DFT results

Ca7Ta16PoO48 [Pm] / r2SCANh / volume of the unit cell (72 atoms): 904.3 Å³ / volume per atom: 12.56 Å³